Compound; Space group; System; Functional; Harmonic heat capacity at 298 K by r2SCAN [J/(mol K)]; experiment
B2NdRu2; Fddd; -; r2SCAN, harmonic, at constant volume; 101.0; -
GeRh4Zn3; P4/mmm; -; r2SCAN, harmonic, at constant volume; 188.0; -
Ba5F12K2; R-3m; -; r2SCAN+rVV10, harmonic, at constant volume; 441; -
InY4Zn3; R-3m; -; r2SCAN, harmonic, at constant volume; 194.4; -
BLiO2; I-42d; -; r2SCAN, harmonic, at constant volume; 53.2; BLiO2 (P21/c): heat capacity = 60.37 J/(mol K) (298.15 K)
Ge4LiSc4; Pnma; -; r2SCAN, harmonic, at constant volume; 207.0; -
HgMg2Se4Zn; I-42m; -; r2SCAN, harmonic, at constant volume; 187.2; -
YMgCu4; F-43m; -; r2SCAN, harmonic, at constant volume; 141.6; -
cubic AgIn5S8; -; element: Ag, at: L; r2SCAN, harmonic, at constant volume; 322; -
Tb5Te7; C2/m; -; r2SCAN+rVV10, harmonic, at constant volume; 293; -
Ti2PbC; P63/mmc; -; r2SCAN, harmonic, at constant volume; 82.8; -
C16 Zr2Ni; I4/mcm; -; r2SCAN, harmonic, at constant volume; 71.7; -
cubic YOF; F-43m; -; r2SCAN, harmonic, at constant volume; 61.5; -
SiTe2Y3; Immm; -; r2SCAN+rVV10, harmonic, at constant volume; 142.2; -
AsHf3N3; C2/m; -; r2SCAN, harmonic, at constant volume; 140.0; -
CdMg2Te5Zn2; I-4m2; -; r2SCAN+rVV10, harmonic, at constant volume; 238; -